rhombohedral Li2OsCl6 (R-3), 2D form, 1-layer
functional: rVV10
cleavage energy: 0.3 J/m²

Ca3TeO6 (R-3), at 300 K
functional: r2SCAN
frequency below which heat is carried (50%): 62 cm-1
frequency below which heat is carried (90%): 237 cm-1

orthorhombic Cd2HgZnS4 (Amm2)
functional: r2SCAN
lowest optical phonon at the zone centre (negative if imaginary): 24.41 cm⁻¹
mean lattice thermal conductivity at 300 K: 1.982 W/(m K)
mean lattice thermal conductivity at 300 K with a single isotope of each element: 2.019 W/(m K)

N2O (Pnma), at 2 GPa
functional: PBEsol+D3(BJ)
volume: 13 Å³ per atom

tetragonal ScCuAl5 (P4/mmm)
functional: r2SCAN
nearest neighbours (Cu–Al): 2.49 Å
nearest neighbours (Al–Al): 2.74 Å
nearest neighbours (Sc–Al): 2.87 Å

tetragonal CuO (P42/mmc)
functional: r2SCAN
calculated band gap: 0.4 eV

InAl7N8 (Cm), Si on Al's site, site 4b at 0.25 0.25 0.5
functional: DD-RSH-CAM
transition level above valence band (+1/0): 5.23 eV
transition level below conduction band (+1/0): 0.06 eV

Cr3Hf in contact with HfO2
functional: r2SCAN
remark: a learned potential made the glass
work function of the parted electrode: 3.62 eV
unrelaxed work of separation: 3.34 J/m²

NiP (Pbca), electrons
functional: r²SCAN + spin-orbit coupling
remark: The undoped crystal's own electrons and holes change the coefficient by 10 μV/K or more up to 10²¹ per cm³ at 300 K, up to 10²¹ at 600 K and up to 10²¹ at 900 K, and the second set's often at heavier doping and lower temperature too. Those values hang on the overlap, and on giving electrons and holes the same relaxation time. r2SCAN can close a real gap. HSE06 gives these bands no gap
Seebeck coefficient at 600 K (doping 1e+18 per cm³): -9 μV/K
Seebeck coefficient at 600 K (doping 1e+19 per cm³): -9 μV/K
Seebeck coefficient at 600 K (doping 1e+20 per cm³): -9 μV/K
Seebeck coefficient at 600 K (doping 1e+21 per cm³): -15 μV/K

orthorhombic BaLa2In2Se7 (Pbam)
functional: r²SCAN+rVV10
quadrupole coupling size (La): 36.1 MHz
highest NQR line (La): 7.25 MHz
field gradient Vzz (In): 6.10 ×10²¹ V/m²
field gradient's asymmetry (In): 0.75
quadrupole coupling size (In): 114 MHz
highest NQR line (In): 18.1 MHz

CsCl-type ZrRu
functional: r2SCAN
phonon energy below which half of the resistivity at 77 K lies: 20 meV

tetragonal HfZrTiNb (P4mm)
functional: r2SCAN
unscreened plasma energy of free electrons: 4.28 eV
least unscreened plasma energy over polarisations: 3.62 eV
lowest plasmon: 12.44 eV
plasmonic quality −ε1/ε2 at 633 nm: 0.18
sunlight absorbed by an opaque piece: 37 %
daylight through a 10 nm film: 20 %